At the r²SCAN+D3(BJ) level, HfPtSnTe6 [P3m1, no. 156] (under 4.5 GPa pressure) shows a dilatation ΔV/V of -9.334 %.
At the rev-vdW-DF2 level, GeSSb4Te6 [P-3m1, no. 164] shows an enthalpy of formation of -0.14 eV per atom.
According to r2SCAN, Ca2HfO4 [Pbca, no. 61] has an elastic stiffness constant C11 of 206 GPa, an elastic stiffness constant C12 of 105 GPa, an elastic stiffness constant C13 of 87.8 GPa, an elastic stiffness constant C22 of 230 GPa, an elastic stiffness constant C23 of 104 GPa and an elastic stiffness constant C33 of 207 GPa.
According to r2SCAN, Cd3HgTe4 [Pmm2, no. 25] has a mh* (harmonic average over directions) of 0.144 m0.